Simulation summary

crystal, space group, case, method, remark, result
Be₂Si₂As₃P, C2, "(100) face, terminated by half a plane of As over BeSi", r²SCAN, -, surface energy 1.29 J/m2
RhCuAg₂F₆, P2₁/c, -, r²SCAN, -, formation energy -1.46 eV/atom
Cr4Sn3(BP3O12)(PO4)5, Cm, -, r²SCAN+U, -, volume 11.9 Å³/atom
CuCaSF, P4/nmm, -, r²SCAN, -, density 4.28 g/cm³; energy above competing phases 3 meV/atom; cohesive energy 4.74 eV/atom
RaSrF4, I41/amd, -, r²SCAN, -, electron density of states mass 0.47 m_e; effective density of conduction states at 300 K 8.1e+18 per cm³; distance to the next conduction band 0.97 eV; hole mass 4.2 m_e; hole density of states mass 12 m_e; effective density of valence states at 300 K 1e+21 per cm³
Fe5Sb2, Ibam, -, HSE, -, computed band gap 0.00 eV
Mg7SiN6, Ibam, -, r²SCAN, -, isochoric specific heat at 298 K 0.887 J/(g K)
MnV₂Br₆, C2/m, "neutral antisite Mn on the vanadium sublattice (Mn_V), 27-atom host supercell, chemical potentials taken from the elemental phases", r²SCAN+rVV10, not the ground state, formation energy 0.10 eV
Al₃GaAsP₃, P3m1, -, GGA-PBEsol, -, lowest optical phonon at the zone centre (negative if imaginary) 60.38 cm⁻¹
YCaPS, R3m, (101̄4) face, r²SCAN+rVV10, -, surface energy 0.79 J/m2
RuFe₅V₆, Immm, -, r²SCAN, -, states at the Fermi level per eV per atom of its element (V 3d) 1.19; states at the Fermi level per eV per atom of its element (Fe 3d) 0.52; states at the Fermi level per eV per atom of its element (Ru 4d) 0.36
Ca2MnPt3Ge4, P-4m2, -, r²SCAN, -, mean Bader charge (Ca) 1.45 e; mean Bader charge (Mn) 0.64 e; mean Bader charge (Pt) -1.26 e; mean Bader charge (Ge) 0.06 e
Gd3NCl6, P-1, at 300 K, r²SCAN, -, frequency below which heat is carried in 100 nm grains (50%) 31 cm-1; frequency below which heat is carried in 100 nm grains (90%) 239 cm-1
GaRu₄Y₄, C2/m, lattice parameters set to Y₄Co₄Ga values, r²SCAN, -, mean distance to the nearest neighbour 2.617 Å; mean distance from the Ru site to its first shell of neighbours 2.735 Å
Sn₂CaS₃, I4/mmm, -, r²SCAN, -, electron density of states mass 1.1 m_e; effective density of conduction states at 300 K 3e+19 per cm³; distance to the next conduction band 0.26 eV; hole mass 0.11 m_e; hole density of states mass 0.40 m_e; effective density of valence states at 300 K 6.4e+18 per cm³
C2H6Cl3O2Ta, P-1, -, r²SCAN+rVV10, -, hole mass (at 4° from b) 6.6 m_e; hole mass (at 18° from the normal to the bc plane) 29 m_e